## AlSbI5 in P-1, No. 2
r2SCAN+D4 results
total spin moment per formula unit: 0.00 μB

## GdYO3 in P3m1
GGA-PBE results
remark: other calculations of this phase find no net moment
total spin moment per formula unit: 7.0 μB